At the r2SCAN+rVV10 level, CdAs2 (I4122) shows a powder SHG coefficient of 0.00 pm/V and a maximum SHG coefficient d for parallel pump and harmonic polarizations of 0.00 pm/V. According to DFT (r2SCAN), Nb₉O₂₅P (I4̄, tetragonal) has a powder SHG coefficient of 0.74 pm/V, a maximum SHG coefficient d for parallel pump and harmonic polarizations of 1.01 pm/V and a nonlinear optical Miller delta δM of 0.012 pm/V. At the DFT (r2SCAN) level, GeO2 (Ama2) shows a powder SHG coefficient of 1.57 pm/V, a maximum SHG coefficient d for parallel pump and harmonic polarizations of 2.23 pm/V and a nonlinear optical Miller delta δM of 0.387 pm/V. At the DFT (r2SCAN) level, O₄SnTi (Cm, monoclinic) shows a powder SHG coefficient of 3.64 pm/V, a maximum SHG coefficient d for parallel pump and harmonic polarizations of 6.60 pm/V and a nonlinear optical Miller delta δM of 0.052 pm/V. According to DFT (r2SCAN), half-Heusler HfCoSb (F-43m) has a powder SHG coefficient of 26.5 pm/V, a maximum SHG coefficient d for parallel pump and harmonic polarizations of 36.2 pm/V, a real part of the refractive index of 4.034 and a nonlinear optical Miller delta δM of 0.007 pm/V. At the DFT (r2SCAN) level, 33R-carborundum shows a powder SHG coefficient of 6.03 pm/V, a maximum SHG coefficient d for parallel pump and harmonic polarizations of 10.2 pm/V and a nonlinear optical Miller delta δM of 0.034 pm/V. At the DFT (r2SCAN) level, Al₄As₄CdSe (R3m, rhombohedral) shows a powder SHG coefficient of 25.2 pm/V, a maximum SHG coefficient d for parallel pump and harmonic polarizations of 37.7 pm/V and a nonlinear optical Miller delta δM of 0.076 pm/V. According to DFT (r2SCAN), Cu2InAlSe2S2 (C2) has a powder SHG coefficient of 22.4 pm/V, a maximum SHG coefficient d for parallel pump and harmonic polarizations of 39.6 pm/V and a nonlinear optical Miller delta δM of 0.076 pm/V.